compound, symmetry, theory, result
spinel tricobalt tetrasulfide, -, DFT-LDA, unit cell volume 755.9 Å³; number of atoms in the cell 56
ZrNb3C3 (zirconium niobium carbide), "R3m, no. 160", GGA-PBEsol, "cell volume (hexagonal axes, 21 atoms) 266.6 Å³"
Sr-Pt-Al-Ga compound Sr2PtAl2Ga, "P-6m2, no. 187", MACE-MPA-0 (machine-learned potential), volume of the conventional unit cell (6 atoms) 157.0 Å³
SrMg5Ge3, P63/m, r²SCAN, unit-cell volume (54 atoms) 1198 Å³; volume per atom 22.18 Å³
InGaHf2Se6 (indium gallium hafnium selenide), "P3m1, no. 156", r²SCAN+rVV10, unit cell volume 258.2 Å³; number of formula units Z 1
Sn2HfPbO6 (tin hafnium lead oxide), "P4mm, no. 99", MACE-MPA-0 (machine-learned potential), cell volume (10 atoms) 143.9 Å³
Tl-In compound TlIn2, "P6/mmm, no. 191", PET-OMAD-S (machine-learned potential), unit cell volume (Z = 1) 80.52 Å³
KLaSSe, R3m, N12, cell volume (hexagonal axes) 359.4 Å³; number of formula units Z 3; volume per atom 29.95 Å³